Calculated properties

## orthorhombic K$_2$PdClBr$_3$ (space group Amm2, #38)
SCAN+rVV10 results
unit-cell volume (14 atoms): 437.0 Å³

## tetragonal ScTi$_4$Mg$_5$ (space group P4/mmm, #123)
PBEsol results
unit-cell volume: 194.6 Å³
number of formula units Z: 1
volume per atom: 19.46 Å³

## Rb2NiH4 (space group I4/mmm)
PET-OMat-S (machine-learned potential) results
unit-cell volume (14 atoms): 281.9 Å³

## triclinic AlIn$_3$N$_2$PAs (space group P1, #1)
HSE06 results
unit-cell volume (8 atoms): 150.9 Å³

## InAlSb2 (space group P3m1)
PET-OMAD-S (machine-learned potential) results
unit-cell volume: 126.8 Å³
number of formula units Z: 1

## monoclinic C$_{14}$H$_{16}$CdI$_2$N$_4$O$_2$ (space group C2/c, #15)
r²SCAN+rVV10 results
unit-cell volume: 1789 Å³
number of formula units Z: 4

## tetragonal PbBiSbTe$_4$ (space group I$\bar{4}$m2, #119)
LDA results
unit-cell volume (Z = 2): 480.6 Å³
volume per atom: 34.33 Å³

## rhombohedral Sr$_3$YNiO$_6$ (space group R$\bar{3}$c, #167)
PBE+U results
unit-cell volume (hexagonal axes): 948.4 Å³
number of formula units Z: 6